Simulation summary

We ran r²SCAN on Ba4AgBi3O12 (Im-3m) and found that its absorption of a small sphere in water (400 to 700 nm) is 13 μm²/μm³ and its absorption of a small sphere in water (700 to 1350 nm) is 10 μm²/μm³.
When HfZr3Ag2 (P4mm) is calculated with r²SCAN, the absorption of a small sphere in water (400 to 700 nm) is 13 μm²/μm³ and the absorption of a small sphere in water (700 to 1350 nm) is 4.4 μm²/μm³.
We ran r2SCAN+rVV10 on Sr2MgIr (R3m) and found that its absorption of a small sphere in water (400 to 700 nm) is 27 μm²/μm³ and its absorption of a small sphere in water (700 to 1350 nm) is 9.3 μm²/μm³.
We ran r²SCAN on Mg14AlBi (Amm2) and found that its absorption of a small sphere in water (400 to 700 nm) is 6.0 μm²/μm³ and its absorption of a small sphere in water (700 to 1350 nm) is 1.3 μm²/μm³.
When Cu12Ga3Ge (P4/mmm) is calculated with r²SCAN, the absorption of a small sphere in water (400 to 700 nm) is 25 μm²/μm³ and the absorption of a small sphere in water (700 to 1350 nm) is 2.2 μm²/μm³.
When Sr2Pt3CuZn4 (P-4m2) is calculated with r²SCAN, the absorption of a small sphere in water (400 to 700 nm) is 23 μm²/μm³ and the absorption of a small sphere in water (700 to 1350 nm) is 5.0 μm²/μm³.
When La2Pt4As3P (P-4m2) is calculated with r²SCAN, the absorption of a small sphere in water (400 to 700 nm) is 15 μm²/μm³ and the absorption of a small sphere in water (700 to 1350 nm) is 7.2 μm²/μm³.
When La2PtCuSi4 (Amm2) is calculated with r²SCAN, the absorption of a small sphere in water (400 to 700 nm) is 16 μm²/μm³ and the absorption of a small sphere in water (700 to 1350 nm) is 5.3 μm²/μm³.
We ran r²SCAN on Ho2NiSn6 (Cmmm) and found that its absorption of a small sphere in water (400 to 700 nm) is 13 μm²/μm³ and its absorption of a small sphere in water (700 to 1350 nm) is 4.3 μm²/μm³.
When MgSn2Sb2 (Cmc21) is calculated with r2SCAN+rVV10, the absorption of a small sphere in water (400 to 700 nm) is 8.5 μm²/μm³ and the absorption of a small sphere in water (700 to 1350 nm) is 2.7 μm²/μm³.
We ran r²SCAN on VCrPt2 (P4/mmm) and found that its absorption of a small sphere in water (400 to 700 nm) is 7.8 μm²/μm³ and its absorption of a small sphere in water (700 to 1350 nm) is 4.2 μm²/μm³.
When La10Ga5Br4 (I4/mcm) is calculated with r2SCAN+rVV10, the absorption of a small sphere in water (400 to 700 nm) is 21 μm²/μm³ and the absorption of a small sphere in water (700 to 1350 nm) is 5.6 μm²/μm³.